DFT results

Ti-Mo compound TiMo5 (Cmmm, no. 65) | r²SCAN | E_above_hull: 28 meV per atom | cohesive energy of the solid: 5.56 eV atom⁻¹ | D(EF): 0.55 per eV per atom | Sommerfeld parameter γ from the bare DOS at EF: 7.80 mJ/(mol K²) | crystal density: 9.36 g/cm³
yttrium platinum germanide Y3Pt4Ge13 (R3c, no. 161) | r²SCAN | E_above_hull: 95 meV per atom | cohesive energy of the solid: 4.79 eV atom⁻¹ | D(EF): 0.27 per eV per atom | Sommerfeld parameter γ from the bare DOS at EF: 12.8 mJ/(mol K²) | crystal density: 8.93 g/cm³ | formation enthalpy with spin-orbit coupling: -0.512 eV atom⁻¹